First-principles data

formula & space group & theory & remark & result \\
\hline
Zr-Re-Tc compound Zr$_2$ReTc$_3$ & Cmcm & DFT-r2SCAN & - & conventional cell volume 410.6 Å³; number of atoms in the cell 24 \\
Ge5C3 & P-43m & vdW-DF-C09 & - & conventional cell volume 117.9 Å³; number of atoms in the cell 8 \\
Mo₃ReSe₈ & Pmm2, no. 25 & GFN1-xTB (tight binding) & doubtful: it relaxed to a cell whose proportions differ from the given one's by over 8% & conventional cell volume (12 atoms) 237.5 Å³ \\
Cs$_2$AgAuS$_2$ (cesium silver gold sulfide) & P$\bar{6}$m2 & vdW-DF3-opt1 & - & conventional cell volume (6 atoms) 169.8 Å³ \\
Pb$_2$NiWO$_6$ (lead nickel tungsten oxide) & I4/m & DFT-r2SCAN & - & conventional cell volume (Z = 2) 250.9 Å³ \\
Zr-Mo-Fe compound ZrMo$_3$Fe$_8$ & P3m1 & DFT-r2SCAN & - & conventional cell volume 162.5 Å³; number of atoms in the cell 12 \\
Mg$_2$ZnP$_2$ (magnesium zinc phosphide) & P3m1 & r2SCANh & - & conventional cell volume 91.40 Å³; number of atoms in the cell 5 \\
LiF & Fm-3m & DFT-PBEsol & - & conventional cell volume (Z = 4) 64.14 Å³ \\
YAl$_2$GaN$_4$ (yttrium aluminum gallium nitride) & Cmmm & DFT-PBEsol & - & conventional cell volume (16 atoms) 163.8 Å³ \\
B1 CaTe & - & DFT-HSE06 & - & conventional cell volume 259.8 Å³; number of atoms in the cell 8 \\
InAl$_3$AsSb$_3$ & Pm & PET-MAD-S 1.6 (machine-learned potential) & - & conventional cell volume 232.6 Å³; number of formula units Z 1 \\
Sr-Pd-In compound Sr$_2$PdIn$_2$ & C2/m & DFT-r2SCAN & - & conventional cell volume (Z = 4) 596.0 Å³ \\
NiGa$_2$TeO$_6$ & C2/c & r2SCAN+U & - & conventional cell volume (Z = 4) 474.0 Å³ \\
Pt$_2$NiGe (platinum nickel germanide) & I4/mcm & DFT-r2SCAN & - & conventional cell volume 223.4 Å³; number of atoms in the cell 16; volume per atom 13.96 Å³ \\
SrCaO2 & P4/mmm & r2SCAN0 & - & conventional cell volume 61.60 Å³; number of atoms in the cell 4 \\
Hf-Ni-Cu-In compound HfNiCuIn & F$\bar{4}$3m & DFT-HSE06 & - & conventional cell volume 250.8 Å³; number of atoms in the cell 16; volume per atom 15.67 Å³ \\
La-Co-Ga compound LaCo$_2$Ga & R$\bar{3}$m & DFT-r2SCAN & - & conventional cell volume (hexagonal axes, 12 atoms) 234.8 Å³; volume per atom 19.57 Å³ \\
Nb-Sn compound NbSn$_2$ & I4/mmm & PET-MAD-S 1.6 (machine-learned potential) & - & conventional cell volume (Z = 2) 123.9 Å³ \\
Cs2MgRu(CN)6 & Fm-3m & r2SCAN+rVV10 & - & conventional cell volume (64 atoms) 1188 Å³; volume per atom 18.57 Å³ \\
PbSnS$_2$ (lead tin sulfide) & R$\bar{3}$m & DFT-PBE & - & conventional cell volume (hexagonal axes) 311.9 Å³; number of formula units Z 3; volume per atom 25.99 Å³ \\
Th-Cu compound ThCu$_2$ & P6/mmm & MACE-MPA-0 (machine-learned potential) & - & conventional cell volume (3 atoms) 59.12 Å³ \\
Zr5Mo & C2/m & DFT-r2SCAN & - & conventional cell volume 262.0 Å³; number of formula units Z 2 \\
Li-Pt compound Li$_5$Pt & P$\bar{6}$2m & DFT-PBEsol & - & conventional cell volume 89.68 Å³; number of formula units Z 1 \\
C$_{15}$H$_{17}$N$_3$O & P$\bar{1}$ & r2SCAN+rVV10 & - & conventional cell volume 607.7 Å³; number of formula units Z 2 \\
Mn2CrO4 & C2/c & DFT-HSE06 & - & conventional cell volume (Z = 4) 304.4 Å³ \\
V$_3$Mn$_3$Ga$_2$N$_2$ (vanadium manganese gallium nitride) & P$\bar{4}$m2 & DFT-PBE & - & conventional cell volume 116.2 Å³; number of atoms in the cell 10 \\
Li$_3$NbO$_4$ (lithium niobium oxide) & I$\bar{4}$2m & DFT-HSE06 & - & conventional cell volume (16 atoms) 182.0 Å³ \\
RbHgSiTe$_3$ & C2/m & r2SCAN+rVV10 & - & conventional cell volume (Z = 4) 843.4 Å³ \\
RbCuS (rubidium copper sulfide) & Cmcm & r2SCAN+rVV10 & - & conventional cell volume (Z = 4) 321.2 Å³ \\
Ca-Zn-La-Ag compound CaZnLaAg & P4mm & DFT-HSE06 & - & conventional cell volume (4 atoms) 107.8 Å³ \\
Sr$_3$EuSn$_{12}$O$_{16}$ (strontium europium tin oxide) & P$\bar{6}$ & r2SCANh & - & conventional cell volume (32 atoms) 577.6 Å³ \\
Ca$_6$S$_2$OCl$_6$ & P$\bar{3}$1m & PBEsol+D3 & - & conventional cell volume 342.9 Å³; number of formula units Z 1 \\